Ti$_{2}$CsCl$_{7}$ (001) (space group No. 11), terminated by Cs (out of CsCl$_{3}$) over 3 Cl (out of CsCl$_{3}$) and Ti$_{2}$Cl / r2SCAN+U+rVV10 / onset of empty surface states below the bulk CB edge: 0.21 eV / scalar surface stress ½ Tr f (positive if tensile): -0.1 N/m
SnRh$_{2}$Sc (space group No. 123) / r²SCAN / ε′(633 nm): 5.2 / dielectric loss factor ε″ at 633 nm wavelength: 16
VMg$_{2}$O$_{4}$ (space group No. 141) / r2SCAN+U / electric field gradient V$_{zz}$ at Mg: -0.47 ×10²¹ V/m² / EFG asymmetry (Mg): 0.95 / absolute value of eQV_zz/h at the magnesium nucleus: 2.24 MHz / highest Mg NQR frequency: 0.598 MHz / electric field gradient V$_{zz}$ at V: 8.80 ×10²¹ V/m² / EFG asymmetry (V): 0.00
ZrMg$_{3}$ (space group No. 221) / r²SCAN / electric field gradient V$_{zz}$ at Mg: 1.21 ×10²¹ V/m² / EFG asymmetry (Mg): 0.00 / absolute value of eQV_zz/h at the magnesium nucleus: 5.82 MHz / highest Mg NQR frequency: 1.75 MHz / electric field gradient V$_{zz}$ at Zr: 0.00 ×10²¹ V/m²